K$_2$TlVSe$_4$ (I$\bar{4}$2m), +2% axial strain along [001] at fixed cross-section
functional: AM05
calculated band-gap energy: 1.23 eV

La$_3$CoGa$_3$Ge$_2$ (P$\bar{6}$2m)
functional: DFT-r2SCAN
imaginary part of the interband dielectric function at 3 eV: 18
imaginary part of the interband dielectric function at 5 eV: 6.8